First-principles data

TiTa5C4 in C2/m by r2SCAN meta-GGA => energy above the hull (EAH) 77 meV atom⁻¹, cohesive energy per atom 8.20 eV atom⁻¹, D(EF) 0.30 per eV per atom, unrenormalized Sommerfeld coefficient γ0 7.0 mJ/(mol K²), crystallographic density Dx 13.15 g cm⁻³, formation enthalpy with spin-orbit coupling -0.711 eV atom⁻¹
Sc3Ni2Cu3 in P-62m, no. 189 by r2SCAN meta-GGA => energy above the hull (EAH) 53 meV atom⁻¹, cohesive energy per atom 4.43 eV atom⁻¹, D(EF) 0.68 per eV per atom, unrenormalized Sommerfeld coefficient γ0 12.88 mJ/(mol K²), crystallographic density Dx 5.94 g cm⁻³
Ba2Mg4InSn3 in P-4m2, no. 115 by r2SCAN meta-GGA => energy above the hull (EAH) 1 meV atom⁻¹, cohesive energy per atom 2.86 eV atom⁻¹, D(EF) 0.29 per eV per atom, unrenormalized Sommerfeld coefficient γ0 6.9 mJ/(mol K²), crystallographic density Dx 4.79 g cm⁻³, formation enthalpy with spin-orbit coupling -0.548 eV atom⁻¹
SbBrO2F6 in P2/c, no. 13 by r²SCAN+rVV10 => heat capacity at constant volume (50 K) 62 J/(mol K), heat capacity at constant volume (100 K) 116 J/(mol K), heat capacity at constant volume (200 K) 171 J/(mol K), heat capacity at constant volume (298 K) 200 J/(mol K), heat capacity at constant volume (600 K) 232 J/(mol K), heat capacity at constant volume (1000 K) 243 J/(mol K)
WMnFeAl in F-43m, no. 216 by PBEsol+DMFT => electronic specific heat coefficient 1.480 mJ/(mol K²)
CoO(OH) in Pnma, no. 62 by r²SCAN+U, harmonic, at constant volume => CV at 298 K (harmonic, r²SCAN+U) 51.2 J/(mol K)
MgHfZn11 in C2/m, no. 12 by r2SCAN meta-GGA => energy above the hull (EAH) 68 meV atom⁻¹, cohesive energy per atom 1.94 eV atom⁻¹, D(EF) 0.22 per eV per atom, unrenormalized Sommerfeld coefficient γ0 6.9 mJ/(mol K²), crystallographic density Dx 7.87 g cm⁻³, formation enthalpy with spin-orbit coupling -0.075 eV atom⁻¹
HfNbGaC in P-3m1, no. 164 by r2SCAN meta-GGA => energy above the hull (EAH) 35 meV atom⁻¹, cohesive energy per atom 6.53 eV atom⁻¹, D(EF) 0.28 per eV per atom, unrenormalized Sommerfeld coefficient γ0 2.64 mJ/(mol K²), crystallographic density Dx 9.58 g cm⁻³, formation enthalpy with spin-orbit coupling -0.722 eV atom⁻¹
Sr4LaY3Te8 in R-3m, no. 166 by r²SCAN+rVV10 => energy above the hull (EAH) 44 meV atom⁻¹, cohesive energy per atom 4.61 eV atom⁻¹, D(EF) 0.43 per eV per atom, unrenormalized Sommerfeld coefficient γ0 16.2 mJ/(mol K²), crystallographic density Dx 5.59 g cm⁻³, formation enthalpy with spin-orbit coupling -1.790 eV atom⁻¹
Ni8In in I4/mmm, no. 139 by r2SCAN meta-GGA => energy above the hull (EAH) 69 meV atom⁻¹, cohesive energy per atom 4.38 eV atom⁻¹, D(EF) 1.11 per eV per atom, unrenormalized Sommerfeld coefficient γ0 23.49 mJ/(mol K²), crystallographic density Dx 9.40 g cm⁻³
ScPd3B in Pm-3m by PBEsol+DMFT => electronic specific heat coefficient 6.180 mJ/(mol K²)
Ba(BrO3)2·H2O in C2/c, no. 15 by r2SCAN meta-GGA => phonon entropy at 50 K 42 J/(mol K), phonon entropy at 100 K 107 J/(mol K), phonon entropy at 200 K 210 J/(mol K), phonon entropy at 298 K 288 J/(mol K), phonon entropy at 600 K 452 J/(mol K), phonon entropy at 1000 K 589 J/(mol K) [observed: standard entropy 288 J/(mol K) for Ba(BrO3)2(H2O) (monoclinic)]
Co2NiSi3P6 in C2, no. 5, at p = 4 GPa by PBEsol+DMFT => electronic specific heat coefficient 17.47 mJ/(mol K²)
BiCu3Se4 in I-42m, no. 121 by r2SCAN meta-GGA => energy above the hull (EAH) 38 meV atom⁻¹, cohesive energy per atom 3.24 eV atom⁻¹, D(EF) 0.56 per eV per atom, unrenormalized Sommerfeld coefficient γ0 10.64 mJ/(mol K²), crystallographic density Dx 6.36 g cm⁻³, formation enthalpy with spin-orbit coupling -0.210 eV atom⁻¹
MgPt6Ge in P4/mmm by r2SCAN meta-GGA => energy above the hull (EAH) 36 meV atom⁻¹, cohesive energy per atom 5.41 eV atom⁻¹, D(EF) 0.64 per eV per atom, unrenormalized Sommerfeld coefficient γ0 12.08 mJ/(mol K²), crystallographic density Dx 17.38 g cm⁻³, formation enthalpy with spin-orbit coupling -0.418 eV atom⁻¹
Hf2VS6 in R-3 by PBEsol+DMFT => electronic specific heat coefficient 46.386 mJ/(mol K²)
CaCu3Se3 in R-3, no. 148 by r2SCAN meta-GGA => energy above the hull (EAH) 47 meV atom⁻¹, cohesive energy per atom 3.80 eV atom⁻¹, D(EF) 0.58 per eV per atom, unrenormalized Sommerfeld coefficient γ0 9.52 mJ/(mol K²), crystallographic density Dx 5.48 g cm⁻³
rhombohedral Sb in R-3m, no. 166 by r²SCAN+rVV10 => heat capacity at constant volume (50 K) 13.1 J/(mol K), heat capacity at constant volume (100 K) 20.6 J/(mol K), heat capacity at constant volume (200 K) 23.7 J/(mol K), heat capacity at constant volume (298 K) 24.4 J/(mol K), heat capacity at constant volume (600 K) 24.8 J/(mol K), heat capacity at constant volume (1000 K) 24.9 J/(mol K) [observed: heat capacity 25 J/(mol K) (trigonal, 300 K)]
La3BS6 in Cmc21, no. 36 by r2SCAN meta-GGA => phonon entropy at 50 K 33 J/(mol K), phonon entropy at 100 K 98 J/(mol K), phonon entropy at 200 K 214 J/(mol K), phonon entropy at 298 K 298 J/(mol K), phonon entropy at 600 K 461 J/(mol K), phonon entropy at 1000 K 586 J/(mol K)
LaMg2PtSn in I4mm by r2SCAN meta-GGA => energy above the hull (EAH) 36 meV atom⁻¹, cohesive energy per atom 4.04 eV atom⁻¹, D(EF) 0.42 per eV per atom, unrenormalized Sommerfeld coefficient γ0 4.90 mJ/(mol K²), crystallographic density Dx 6.96 g cm⁻³, formation enthalpy with spin-orbit coupling -0.767 eV atom⁻¹
La3Pd4Sn4 in Immm, no. 71 by r2SCAN meta-GGA => energy above the hull (EAH) 84 meV atom⁻¹, cohesive energy per atom 4.59 eV atom⁻¹, D(EF) 0.62 per eV per atom, unrenormalized Sommerfeld coefficient γ0 16.1 mJ/(mol K²), crystallographic density Dx 8.50 g cm⁻³, formation enthalpy with spin-orbit coupling -0.842 eV atom⁻¹
RuIr6Cu in P4/mmm, no. 123 by r2SCAN meta-GGA => energy above the hull (EAH) 70 meV atom⁻¹, cohesive energy per atom 6.58 eV atom⁻¹, D(EF) 1.05 per eV per atom, unrenormalized Sommerfeld coefficient γ0 19.84 mJ/(mol K²), crystallographic density Dx 19.73 g cm⁻³, formation enthalpy with spin-orbit coupling 0.029 eV atom⁻¹
Nb2V3B6 in Cmmm, no. 65 by r2SCAN meta-GGA => energy above the hull (EAH) 67 meV atom⁻¹, cohesive energy per atom 6.63 eV atom⁻¹, D(EF) 0.33 per eV per atom, unrenormalized Sommerfeld coefficient γ0 8.7 mJ/(mol K²), crystallographic density Dx 6.35 g cm⁻³
BaAgB9O15 in R3c, no. 161 by r2SCAN meta-GGA => heat capacity at constant volume (50 K) 75 J/(mol K), heat capacity at constant volume (100 K) 143 J/(mol K), heat capacity at constant volume (200 K) 250 J/(mol K), heat capacity at constant volume (298 K) 341 J/(mol K), heat capacity at constant volume (600 K) 510 J/(mol K), heat capacity at constant volume (1000 K) 588 J/(mol K)
HfP2S6 in R3, no. 146 by r²SCAN+rVV10 => phonon entropy at 50 K 26.1 J/(mol K), phonon entropy at 100 K 75.6 J/(mol K), phonon entropy at 200 K 166.5 J/(mol K), phonon entropy at 298 K 236.7 J/(mol K), phonon entropy at 600 K 378.9 J/(mol K), phonon entropy at 1000 K 490.5 J/(mol K)
(110)-oriented full-Heusler Rh2NiSn surface, 6.5 Å thin film by PBEsol+DMFT => electronic specific heat coefficient 24.408 mJ/(mol K²)
NbCu4 in I4/m by PBEsol+DMFT => electronic specific heat coefficient 9.245 mJ/(mol K²)
SmAgAs2 in P4/nmm, no. 129 by r2SCAN meta-GGA => energy above the hull (EAH) 14 meV atom⁻¹, D(EF) 0.20 per eV per atom, unrenormalized Sommerfeld coefficient γ0 1.88 mJ/(mol K²), crystallographic density Dx 8.01 g cm⁻³
ThSnN in P4/nmm, no. 129 by r²SCAN+rVV10, harmonic => upper-to-lower edge frequency ratio of the lowest phonon band gap (r2SCAN, 1 if no gap) 1.66, vibrational zero-point energy at the r²SCAN level 41.3 meV atom⁻¹, r2SCAN phonon entropy Sph(298 K) 102.6 J/(mol K)
La4O4Se3 in Amm2 by r2SCAN meta-GGA => heat capacity at constant volume (50 K) 74 J/(mol K), heat capacity at constant volume (100 K) 151 J/(mol K), heat capacity at constant volume (200 K) 221 J/(mol K), heat capacity at constant volume (298 K) 246 J/(mol K), heat capacity at constant volume (600 K) 266 J/(mol K), heat capacity at constant volume (1000 K) 272 J/(mol K)
Fe2Co in I4/mmm by r2SCAN meta-GGA => energy above the hull (EAH) 0.0 meV atom⁻¹, cohesive energy per atom 4.85 eV atom⁻¹, D(EF) 0.31 per eV per atom, unrenormalized Sommerfeld coefficient γ0 2.16 mJ/(mol K²), crystallographic density Dx 8.20 g cm⁻³
Lu3Sc4MgIr8 in Pm-3m, no. 221 by r²SCAN, harmonic, at constant volume => harmonic vibrational heat capacity at 298 K calculated with r2SCAN 378 J/(mol K)